Computed values

Ba1 Ca2 O1 Sb2 Sr1 (space group #44) by PBEsol → conventional cell volume (Z = 2) 404.1 Å³
rhombohedral Bi2Se3 (space group R-3m) by PBEsol+D3(BJ) → conventional cell volume (hexagonal axes) 398.5 Å³, number of formula units Z 3
perovskite BaZrS3 (space group Pnma) by PBE → conventional cell volume 505.0 Å³, number of atoms in the cell 20, volume per atom 25.25 Å³
Ni1 Si4 Ti3 (space group #26) by PBE → conventional cell volume (Z = 2) 229.9 Å³, volume per atom 14.37 Å³
O6 Ru1 Sc1 Sr2 (space group #12) by HSE06 → conventional cell volume (20 atoms) 252.4 Å³
C2 Nb1 Zr1 (space group #164) by MACE-MPA-0 (machine-learned potential) → conventional cell volume (Z = 1) 51.24 Å³
Ca4 Ga2 Ge1 Ir4 Si1 (space group #107) by r2SCAN → conventional cell volume 491.9 Å³, number of formula units Z 2
Ta4Ni2C (space group Fd-3m) by PBE → conventional cell volume (112 atoms) 1592 Å³